Calculated properties

Al8CoSc2 (#123); r2SCAN meta-GGA; net moment per formula unit: 0.00 μB
BiRhY (#216); r2SCAN+rVV10; net moment per formula unit: 0.00 μB
Sn3Ta2Zr3 (#193); r2SCAN meta-GGA; net moment per formula unit: 0.00 μB
HfY4N5 (#166); r2SCAN meta-GGA; net moment per formula unit: 0.00 μB
Sn2CdAs2 (#141); r2SCAN+rVV10; net moment per formula unit: 0.00 μB
MnFe7B4 (Amm2); r2SCAN meta-GGA; net moment per formula unit: 19.03 μB
cubic perovskite monostrontium ruthenate; GGA-PBEsol; net moment per formula unit: 1.37 μB
Te2SeO7 (Pmn21); r2SCAN+rVV10; net moment per formula unit: 0.00 μB
AgRb2Cl2F2 (#139); r2SCAN meta-GGA; net moment per formula unit: 1.00 μB
Ir3Ru2Ti3Si2O20 (#65); r2SCAN+U (remark: the magnetic order is undecided); net moment per formula unit: 1.26 μB
Pd5CrTe (#123); HSE06 hybrid DFT; net moment per formula unit: 0.00 μB
Ti4Ni2O (Fd-3m); HSE06+D3; net moment per formula unit: 3.32 μB
elpasolite InNaK2F6; HSE06 hybrid DFT; net moment per formula unit: 0.00 μB
NaLiBa2H6 (R-3m); r2SCAN meta-GGA; net moment per formula unit: 0.00 μB
sodium ferrite (#33); HSE06 hybrid DFT; net moment per formula unit: 0.00 μB
MnRhP (Pnma); HSE06 hybrid DFT; net moment per formula unit: 3.35 μB
scandium monosilicide (#62); r2SCAN meta-GGA; net moment per formula unit: 0.00 μB
Cu3Rb4Br10 (#139); r2SCAN+rVV10; net moment per formula unit: 0.43 μB
Nb11In5O30 (#160); r2SCAN meta-GGA; net moment per formula unit: 0.00 μB
GdBaSi4N7 (#186); PBE+U; net moment per formula unit: 6.99 μB
FeCo2Ni (Pmm2); GGA-PBE (remark: doubtful; another spin order may be lower); net moment per formula unit: 6.50 μB
BiSbTe2S (#160); rev-vdW-DF2; net moment per formula unit: 0.00 μB
In7AsP6 (#36); r2SCAN+rVV10; net moment per formula unit: 0.00 μB
Sb2O3 (Cmc21); HSE06+D3; net moment per formula unit: 0.00 μB